Calculated properties

## HfZr3Pt4Pd8 (I4/mmm)
PET-OMat-S (machine-learned potential) results
cell volume V: 522.3 Å³
number of atoms in the cell: 32
volume per atom: 16.32 Å³

## ZnSiS<sub>3</sub> (R-3, No. 148)
SevenNet-l3i5 (machine-learned potential) results
volume of the unit cell (hexagonal axes): 615.0 Å³
number of atoms in the cell: 30
volume per atom: 20.50 Å³

## KSc<sub>3</sub>O<sub>5</sub> (Pnma, No. 62)
r2SCAN+rVV10 results
unit cell volume: 489.6 Å³
number of atoms in the cell: 36

## AlB2-type titanium diboride
DFT (PBEsol) results
unit-cell volume (3 atoms): 25.12 Å³
volume per atom: 8.375 Å³

## AlBP<sub>2</sub> (R3m, No. 160)
DFT (PBEsol) results
unit-cell volume (hexagonal axes): 189.7 Å³
number of atoms in the cell: 12

## V<sub>3</sub>Fe<sub>2</sub>Si<sub>3</sub> (Cmcm, No. 63)
DFT (PBE) results
conventional cell volume (32 atoms): 404.8 Å³

## cesium iodate (CsIO<sub>3</sub>) (R3m, No. 160)
DFT (PBEsol) results
volume of the unit cell (hexagonal axes, 15 atoms): 294.1 Å³

## neodymium scandate (NdScO<sub>3</sub>) (Pnma, No. 62)
r2SCAN meta-GGA results
volume of the unit cell: 259.4 Å³
number of formula units Z: 4

## Ta<sub>4</sub>AlSi (I422, No. 97)
DFT (PBEsol) results
unit-cell volume: 195.5 Å³
number of formula units Z: 2

## Sn3Cu2In (P-6m2)
DFT (PBEsol) results
unit cell volume (Z = 1): 126.3 Å³

## CuRuO<sub>4</sub> (Cmcm, No. 63)
r2SCAN+rVV10 results
cell volume (Z = 4): 264.7 Å³

## NaTaN<sub>2</sub> (Cm, No. 8)
r2SCAN meta-GGA results
volume of the conventional unit cell (Z = 2): 95.36 Å³